rhombohedral CaNi₃(CO₃)₄ in R32, temperature: 300 K by r2SCAN+U => κph 2.9 W/(m K), κ_lat without phonon-isotope scattering 2.9 W/(m K), phononic thermal diffusivity 1.1 mm²/s, volumetric heat capacity at constant volume 2.57 MJ/(m³ K)
triclinic CuWO4 in P-1, at 300 K by DFT-r2SCAN => κph 7.1 W/(m K), κ_lat without phonon-isotope scattering 7.2 W/(m K), lattice thermal conductivity κL for 100 nm grains 4.8 W/(m K), phononic thermal diffusivity 2.6 mm²/s, volumetric heat capacity at constant volume 2.76 MJ/(m³ K), anharmonic phonon linewidth as a percentage of phonon frequency (weighted by heat capacity) 1.6
tetragonal niobium oxyphosphate in P4/n, temperature: 600 K by DFT-r2SCAN => κph 4.7 W/(m K), κ_lat without phonon-isotope scattering 4.7 W/(m K), lattice thermal conductivity κL for 100 nm grains 3.9 W/(m K), phononic thermal diffusivity 1.6 mm²/s, volumetric heat capacity at constant volume 2.96 MJ/(m³ K), anharmonic phonon linewidth as a percentage of phonon frequency (weighted by heat capacity) 3.2
orthorhombic K₂ZnSi₂O₆ in C222₁, temperature: 600 K by DFT-r2SCAN => κph 1.1 W/(m K), κ_lat without phonon-isotope scattering 1.1 W/(m K), lattice thermal conductivity κL for 100 nm grains 1.0 W/(m K), phononic thermal diffusivity 0.41 mm²/s, volumetric heat capacity at constant volume 2.59 MJ/(m³ K), anharmonic phonon linewidth as a percentage of phonon frequency (weighted by heat capacity) 7.7
hexagonal barium iron niobate in P6₃/mmc, temperature: 600 K by r2SCAN+U => lattice thermal conductivity along the a axis 1.9 W/(m K), lattice thermal conductivity κl in the b direction 1.9 W/(m K), lattice thermal conductivity along [001] 1.9 W/(m K)
trigonal GaSiAsSe in P3m1, temperature: 300 K by r2SCAN+rVV10 => κph 26 W/(m K), κ_lat without phonon-isotope scattering 27 W/(m K), lattice thermal conductivity κL for 100 nm grains 11 W/(m K), phononic thermal diffusivity 16 mm²/s, volumetric heat capacity at constant volume 1.57 MJ/(m³ K), anharmonic phonon linewidth as a percentage of phonon frequency (weighted by heat capacity) 0.53
monoclinic Ba₃Zn₂P₄ in C2/m, temperature: 600 K by r2SCAN+rVV10 => κph 1.2 W/(m K), κ_lat without phonon-isotope scattering 1.2 W/(m K), lattice thermal conductivity κL for 100 nm grains 0.95 W/(m K), phononic thermal diffusivity 0.73 mm²/s, volumetric heat capacity at constant volume 1.60 MJ/(m³ K), anharmonic phonon linewidth as a percentage of phonon frequency (weighted by heat capacity) 6.0
SrAuO2 in C2/m, at 300 K by DFT-r2SCAN => lattice thermal conductivity along the a axis 8.8 W/(m K), lattice thermal conductivity κl in the b direction 4.7 W/(m K), lattice thermal conductivity along [001] 5.0 W/(m K)
monoclinic Ge₂P₂S₆ in P2₁/c, temperature: 300 K by DFT-r2SCAN => κph 1.7 W/(m K), κ_lat without phonon-isotope scattering 1.7 W/(m K), lattice thermal conductivity κL for 100 nm grains 1.2 W/(m K), phononic thermal diffusivity 1.1 mm²/s, volumetric heat capacity at constant volume 1.55 MJ/(m³ K), anharmonic phonon linewidth as a percentage of phonon frequency (weighted by heat capacity) 2.4
monoclinic Ba₂ZnSi₂O₇ in C2/c, temperature: 300 K by DFT-r2SCAN => lattice thermal conductivity along the a axis 3.5 W/(m K), lattice thermal conductivity κl in the b direction 2.8 W/(m K), lattice thermal conductivity along [001] 3.6 W/(m K)
hexagonal Ce₃AgSiS₇ in P6₃, temperature: 600 K by DFT-r2SCAN => lattice thermal conductivity along the a axis 0.79 W/(m K), lattice thermal conductivity κl in the b direction 0.79 W/(m K), lattice thermal conductivity along [001] 1.6 W/(m K)
orthorhombic CaMo₂O₄ in Pmmn, temperature: 300 K by r2SCAN+U => lattice thermal conductivity along the a axis 10 W/(m K), lattice thermal conductivity κl in the b direction 6.3 W/(m K), lattice thermal conductivity along [001] 15 W/(m K)
tetragonal CuMg₂GaS₄ in I4̄2m, temperature: 300 K by DFT-r2SCAN => κph 6.5 W/(m K), κ_lat without phonon-isotope scattering 6.6 W/(m K), lattice thermal conductivity κL for 100 nm grains 3.3 W/(m K), phononic thermal diffusivity 3.7 mm²/s, volumetric heat capacity at constant volume 1.78 MJ/(m³ K), anharmonic phonon linewidth as a percentage of phonon frequency (weighted by heat capacity) 2.3
hexagonal aluminum phosphite in P6₃/m, temperature: 300 K by DFT-r2SCAN => κph 6.1 W/(m K), κ_lat without phonon-isotope scattering 6.2 W/(m K), lattice thermal conductivity κL for 100 nm grains 4.0 W/(m K), phononic thermal diffusivity 3.0 mm²/s, volumetric heat capacity at constant volume 2.01 MJ/(m³ K), anharmonic phonon linewidth as a percentage of phonon frequency (weighted by heat capacity) 1.8
NdCrS3 in Pnma, at 600 K by DFT-r2SCAN => lattice thermal conductivity along the a axis 1.7 W/(m K), lattice thermal conductivity κl in the b direction 3.8 W/(m K), lattice thermal conductivity along [001] 1.9 W/(m K)
rhombohedral La₄Ti₃O₁₂ in R3̄, temperature: 300 K by DFT-r2SCAN => κph 2.8 W/(m K), κ_lat without phonon-isotope scattering 2.8 W/(m K), lattice thermal conductivity κL for 100 nm grains 2.3 W/(m K), phononic thermal diffusivity 1.0 mm²/s, volumetric heat capacity at constant volume 2.68 MJ/(m³ K), anharmonic phonon linewidth as a percentage of phonon frequency (weighted by heat capacity) 3.3
trigonal Ag₂GeTeO₆ in P3̄1c, temperature: 600 K by DFT-r2SCAN => lattice thermal conductivity along the a axis 1.7 W/(m K), lattice thermal conductivity κl in the b direction 1.7 W/(m K), lattice thermal conductivity along [001] 0.68 W/(m K)
hexagonal La₃LuBeS₇ in P6₃, temperature: 600 K by DFT-r2SCAN => lattice thermal conductivity along the a axis 0.86 W/(m K), lattice thermal conductivity κl in the b direction 0.86 W/(m K), lattice thermal conductivity along [001] 1.4 W/(m K)
monoclinic La₄N₂S₃ in C2/m, temperature: 600 K by r2SCAN+rVV10 => κph 3.1 W/(m K), κ_lat without phonon-isotope scattering 3.1 W/(m K), lattice thermal conductivity κL for 100 nm grains 2.3 W/(m K), phononic thermal diffusivity 1.9 mm²/s, volumetric heat capacity at constant volume 1.62 MJ/(m³ K), anharmonic phonon linewidth as a percentage of phonon frequency (weighted by heat capacity) 3.4
orthorhombic SrYAgTe₃ in Pnma, temperature: 300 K by r2SCAN+rVV10 => κph 1.1 W/(m K), κ_lat without phonon-isotope scattering 1.1 W/(m K), lattice thermal conductivity κL for 100 nm grains 0.85 W/(m K), phononic thermal diffusivity 0.85 mm²/s, volumetric heat capacity at constant volume 1.30 MJ/(m³ K), anharmonic phonon linewidth as a percentage of phonon frequency (weighted by heat capacity) 3.6
RbCaSb in P4/nmm, at 300 K by r2SCAN+rVV10 => lattice thermal conductivity along the a axis 2.0 W/(m K), lattice thermal conductivity κl in the b direction 2.0 W/(m K), lattice thermal conductivity along [001] 1.1 W/(m K)
InAsTe3 in P21/m, at 300 K by r2SCAN+rVV10 => κph 1.1 W/(m K), κ_lat without phonon-isotope scattering 1.1 W/(m K), lattice thermal conductivity κL for 100 nm grains 0.86 W/(m K), phononic thermal diffusivity 0.82 mm²/s, volumetric heat capacity at constant volume 1.35 MJ/(m³ K), anharmonic phonon linewidth as a percentage of phonon frequency (weighted by heat capacity) 5.0
monoclinic Zn₂TeSe in Cm, temperature: 300 K by r2SCAN+rVV10 => κph 11 W/(m K), κ_lat without phonon-isotope scattering 11 W/(m K), lattice thermal conductivity κL for 100 nm grains 5.2 W/(m K), phononic thermal diffusivity 6.8 mm²/s, volumetric heat capacity at constant volume 1.57 MJ/(m³ K), anharmonic phonon linewidth as a percentage of phonon frequency (weighted by heat capacity) 1.0
orthorhombic MnScInS₄ in Imma, temperature: 600 K by DFT-r2SCAN => κph 2.6 W/(m K), κ_lat without phonon-isotope scattering 2.6 W/(m K), lattice thermal conductivity κL for 100 nm grains 1.7 W/(m K), phononic thermal diffusivity 1.4 mm²/s, volumetric heat capacity at constant volume 1.86 MJ/(m³ K), anharmonic phonon linewidth as a percentage of phonon frequency (weighted by heat capacity) 5.4